Calculated properties

LDA run on LiVSe2 [R3m], (0001) plane strained biaxially by +1.5%, remaining dimensions unchanged finished: hole conductivity effective mass (directional harmonic mean) = 1.189 m_e, strain energy = 4.356 meV atom⁻¹, half-trace of the in-plane stress tensor (compression negative) = 2.977 GPa
TASK run on NaCuS [P6_3/mmc] finished: hole conductivity effective mass (directional harmonic mean) = 0.403 m_e